DFT results

Crystal & Space group & Theory & Remark & net magnetic moment μ [μB/atom] \\
\hline
Cl6 Mo1 Rb1 V1 & No. 1 & r²SCAN+U+rVV10 & - & 0.00 \\
Ac1 P3 Pd5 & No. 63 & r²SCAN & - & 0.00 \\
Ru1 Sc2 Tc3 & No. 166 & r²SCAN & - & 0.00 \\
Sr3PbNiO6 & R-3c & r²SCAN & - & 0.00 \\
Fe5 Ni1 & No. 65 & GGA-PBE & - & 2.30 \\
Br2 Ce1 I1 & No. 63 & r²SCAN+U & the magnetic order is undecided & 0.25 \\
La2AcAu3Sb4 & I-42d & r²SCAN+rVV10 & - & 0.00 \\
Bi1 Hf2 Ni2 Pb1 & No. 122 & r²SCAN & - & 0.00 \\
Al1 Ca1 F9 Zr1 & No. 1 & HSE & - & 0.00 \\
H6 K1 Na1 Si1 & No. 216 & r²SCAN & - & 0.00 \\
Li6WN4 & P42/nmc & r²SCAN & - & 0.00 \\
Br4 Fe1 Na2 & No. 65 & r²SCAN+rVV10 & - & 0.00 \\
Ba$_{2}$Fe$_{2}$O$_{5}$ (dibarium ferrite) & No. 139 & r²SCAN+rVV10 & - & 0.00 \\
Cs3AsBr3Cl3 & R3c & r²SCAN+rVV10 & - & 0.00 \\
PbBi & P4/mmm & GGA-PBEsol & - & 0.00 \\
KOH·5H$_{2}$O & No. 1 & r²SCAN+rVV10 & - & 0.00 \\
Dy1 S3 Si1 & No. 148 & r²SCAN+rVV10 & 4f moments left out & 0.00 \\
Fe1 H8 Sr1 & No. 11 & GGA-PBE & - & 0.00 \\
Al1 In1 N2 & No. 122 & HSE & - & 0.00 \\
As2 Cs1 Cu4 & No. 166 & r²SCAN & - & 0.00 \\
Be3 La1 Ni1 & No. 107 & GGA-PBE & - & 0.00 \\
Li7 O6 Pa1 & No. 146 & r²SCAN & - & 0.00 \\
Cr4 F24 Si3 & No. 148 & r²SCAN+U+rVV10 & - & 0.19 \\
ThNCl (thorium nitride chloride) & No. 129 & r²SCAN & - & 0.00 \\